First-principles data

MgGaON (#29) by r2SCAN => electron Frohlich coupling 0.774, electron polaron binding 69 meV, electron polaron mass 0.30 m_e, hole Frohlich coupling 2.52, hole polaron binding 228 meV, mean longitudinal polar phonon 88 meV
Nb4AlC3(0001) on a BaGeO3(001) substrate by r2SCAN+rVV10 with HSE06 band edges (remark: this method failed a lab check: a barrier's change between two metals on one substrate) => electron barrier 0.459 eV, hole barrier 5.05 eV
YScO3 (yttrium scandate) (#73), zirconium substitutional on scandium (Zr_Sc), 8c site (0.46, 0, 0.25) by HSE06 => zero phonon line (hole capture at charge 0) 4.93 eV, relaxation energy (hole capture at charge 0) 1.34 eV, mean phonon energy (hole capture at charge 0) 56 meV, lower bound on the Huang Rhys factor (hole capture at charge 0) 24.1, classical barrier to nonradiative capture (hole capture at charge 0) 2.42 eV, emission peak if radiative (hole capture at charge 0) 3.60 eV
BaCuAs (#198) by r2SCAN+rVV10 => energy of formation -0.85 eV/atom